{"compound": "rhombohedral Sn₂Te₃", "space_group": "R3̄m", "method": "r2SCAN+rVV10, from the optical spectrum", "free-carrier plasma energy [eV]": 3.83}
{"compound": "NdScGe", "space_group": "I4/mmm", "method": "r2SCAN, from the optical spectrum", "free-carrier plasma energy [eV]": 2.18}
{"compound": "cubic HfTaRe₂", "space_group": "Fm3̄m", "method": "r2SCAN, from the optical spectrum", "free-carrier plasma energy [eV]": 6.72}
{"compound": "Fe3NiN", "space_group": "Pm-3m", "method": "r2SCAN, from the optical spectrum", "free-carrier plasma energy [eV]": 3.68}
{"compound": "tetragonal SnGeSbP", "space_group": "P4mm", "method": "r2SCAN, from the optical spectrum", "free-carrier plasma energy [eV]": 7.50}
{"compound": "trigonal Ba₂LaZnTe₂", "space_group": "P3̄m1", "system": "wavelength: 633, thickness: 10", "method": "r2SCAN, from the optical spectrum", "free-carrier plasma energy [eV]": 2.23}
{"compound": "orthorhombic In₃Ga₄", "space_group": "Pbcm", "method": "r2SCAN, from the optical spectrum", "free-carrier plasma energy [eV]": 6.00}
{"compound": "trigonal Sr₂LaY₂Se₄I₂", "space_group": "P3̄m1", "method": "r2SCAN+rVV10, from the optical spectrum", "free-carrier plasma energy [eV]": 2.76}
{"compound": "cubic SbTe", "space_group": "Fm3̄m", "method": "r2SCAN+rVV10, from the optical spectrum", "free-carrier plasma energy [eV]": 10.42}
{"compound": "monoclinic CoTi₄S₈", "space_group": "C2/m", "method": "r2SCAN, from the optical spectrum", "free-carrier plasma energy [eV]": 2.06}